First-principles data

hexagonal C1 Pd3 (No. 182)
functional: GGA-PBEsol
unit-cell volume (8 atoms): 102.1 Å³

monoclinic As1 Na2 O4 Y1 (No. 10)
functional: r²SCANh
unit cell volume (8 atoms): 102.7 Å³
volume per atom: 12.83 Å³

3R-NbSe2
functional: LDA
cell volume (hexagonal axes, Z = 3): 186.0 Å³

Sr3Ti14N21 (P3)
functional: r²SCAN
cell volume: 470.8 Å³
number of formula units Z: 1

tetragonal Fe1 Pt1 Ta4 (No. 124)
functional: r²SCAN
cell volume: 199.3 Å³
number of atoms in the cell: 12

ZnTiO3 (R-3c)
functional: r²SCAN+rVV10
volume of the unit cell (hexagonal axes, 30 atoms): 304.8 Å³

monoclinic C20H15NS (No. 4)
functional: r²SCAN+rVV10
conventional cell volume (Z = 2): 728.2 Å³
volume per atom: 9.840 Å³

tetragonal Mn1 Os4 V5 (No. 123)
functional: GGA-PBEsol
conventional cell volume: 129.8 Å³
number of formula units Z: 1
volume per atom: 12.98 Å³

hexagonal Pt1 S1 Te1 (No. 187)
functional: PBE+D3(BJ)
unit-cell volume (6 atoms): 122.9 Å³

CdZnSeS (Pmc21)
functional: r²SCAN+rVV10
volume of the conventional unit cell: 378.9 Å³
number of formula units Z: 4
volume per atom: 23.68 Å³

orthorhombic F1 H2 Na3 (No. 71)
functional: HSE
volume of the unit cell: 159.9 Å³
number of formula units Z: 2
volume per atom: 13.32 Å³

trigonal Bi2 Hf3 P2 Zr1 (No. 156)
functional: HSE
cell volume V (8 atoms): 170.1 Å³

tetragonal K12 S12 Si1 Ti2 (No. 114)
functional: LDA
unit cell volume: 1460 Å³
number of formula units Z: 2

cubic Au4 Sn1 Sr1 (No. 216)
functional: r²SCAN
unit cell volume: 516.1 Å³
number of formula units Z: 4
volume per atom: 21.50 Å³

C2Cl4N3P (Cmcm)
functional: rVV10
conventional cell volume: 760.4 Å³
number of atoms in the cell: 40
volume per atom: 19.01 Å³

rhombohedral Ba1 Bi2 Hf1 O6 (No. 146)
functional: HSE
unit-cell volume (hexagonal axes, 30 atoms): 491.2 Å³
volume per atom: 16.37 Å³

B1 YP
functional: GGA-PBE
unit-cell volume: 182.1 Å³
number of atoms in the cell: 8

tetragonal Cd2 S1 Te1 (No. 115)
functional: PET-OMAD-S (machine-learned potential)
cell volume V: 116.8 Å³
number of formula units Z: 1

monoclinic Au1 Si31 (No. 8)
functional: r²SCAN
unit cell volume: 1290 Å³
number of atoms in the cell: 64

monoclinic C1 Ta1 V1 (No. 8)
functional: PET-OMat-S (machine-learned potential)
conventional cell volume: 225.7 Å³
number of formula units Z: 6

GaVCSn (P3m1)
functional: GGA-PBE
volume of the conventional unit cell: 69.21 Å³
number of formula units Z: 1

orthorhombic Hf6 Sc1 Zr1 (No. 38)
functional: r²SCAN
cell volume V: 361.8 Å³
number of formula units Z: 2

orthorhombic F4 Fe1 Mg1 (No. 65)
functional: r²SCAN+U
conventional cell volume: 138.8 Å³
number of atoms in the cell: 12
volume per atom: 11.57 Å³

GeSi7 (C2/m)
functional: GGA-PBEsol
unit cell volume (16 atoms): 347.4 Å³
volume per atom: 21.72 Å³

tetragonal Bi2 Hg1 Sn2 (No. 127)
functional: r²SCAN
unit-cell volume: 306.8 Å³
number of formula units Z: 2

V3Fe3B2C (P-62m)
functional: GGA-PBE
volume of the conventional unit cell: 84.42 Å³
number of atoms in the cell: 9
volume per atom: 9.380 Å³

trigonal Ca3 O9 Sr1 V2 (No. 164)
functional: PBE+U
cell volume: 211.8 Å³
number of formula units Z: 1
volume per atom: 14.12 Å³

Cr7Ge (Pm-3)
functional: r²SCAN+rVV10
unit cell volume: 92.20 Å³
number of formula units Z: 1

tetragonal Bi2 Ni1 Sc4 (No. 140)
functional: r²SCAN
volume of the unit cell: 660.5 Å³
number of formula units Z: 4

Y2Hf3TiRh6 (I4mm)
functional: SevenNet-0 (machine-learned potential)
cell volume V (24 atoms): 437.0 Å³
volume per atom: 18.21 Å³

3C-Ag
functional: MEAM (force field)
cell volume V (4 atoms): 67.56 Å³

rhombohedral Hg1 In4 S1 Sb4 (No. 160)
functional: GGA-PBEsol
cell volume (hexagonal axes, Z = 3): 987.5 Å³
volume per atom: 32.92 Å³